Simulation summary

crystal; space group; system; method; harmonic heat capacity CV at 298 K (r2SCAN) [J/(mol K)]; expt.
pyrochlore Nd2O7Pb2; -; element: Nd; r2SCAN, harmonic, at constant volume; 227; -
LaTc4Ge2; Cmmm; element: Ge; r2SCAN, harmonic, at constant volume; 163.1; -
Fr2TeI4Br2; I4/mmm; -; r2SCAN+rVV10, harmonic, at constant volume; 221.4; -
BaO6Pa2; No. 194; -; r2SCAN, harmonic, at constant volume; 183.6; -
AcP (actinium phosphide); No. 225; -; r2SCAN+rVV10, harmonic, at constant volume; 47.4; -
Ca4S3Se; No. 65; -; r2SCAN+rVV10, harmonic, at constant volume; 184.8; -
K6HgTeSe3; P63mc; element: K; r2SCAN+rVV10, harmonic, at constant volume; 268; -
CaBeF4 (calcium fluoroberyllate); No. 88; -; r2SCAN, harmonic, at constant volume; 114.6; -
Lu2TeO6 (lutetium tellurate); No. 18; -; r2SCAN+rVV10, harmonic, at constant volume; 169.2; -
Ni3B (trinickel boride); No. 62; -; r2SCAN, harmonic, at constant volume; 83.2; heat capacity = 89.6 J/(mol K) (298 K)
Mg4P2Te; Fd-3m; -; r2SCAN, harmonic, at constant volume; 156.8; -
AuCsTe; No. 51; element: Te; r2SCAN+rVV10, harmonic, at constant volume; 73.8; -
LiLuO2; No. 141; element: Li; r2SCAN, harmonic, at constant volume; 82.0; -
IrSSb; No. 29; element: Sb; r2SCAN, harmonic, at constant volume; 67.8; -
α-PbO2-type titanium dioxide (TiO2); -; -; r2SCAN, harmonic, at constant volume; 55.2; TiO2 (rutile, P42/mnm): heat capacity = 55 J/(mol K) (298.15 K)
Cs2Mg2O12S3; No. 198; -; r2SCAN, harmonic, at constant volume; 319; -
B4TiZr; No. 191; -; r2SCAN, harmonic, at constant volume; 91.2; -
LiO6Sr3Ta; No. 167; -; r2SCAN, harmonic, at constant volume; 229; -
Hf3Li2O7; No. 173; -; r2SCAN, harmonic, at constant volume; 226; -
Cs2KSb; No. 216; element: K; r2SCAN, harmonic, at constant volume; 98.8; -
AlAs4LiSn2; No. 82; -; r2SCAN+rVV10, harmonic, at constant volume; 180.8; -
At6Fr2Te; No. 225; -; r2SCAN+rVV10, harmonic, at constant volume; 223.2; -
AsCa3LiO6; No. 167; element: Ca; r2SCAN, harmonic, at constant volume; 212; -
H2O5Si2; No. 5; -; r2SCAN+rVV10, harmonic, at constant volume; 117.9; -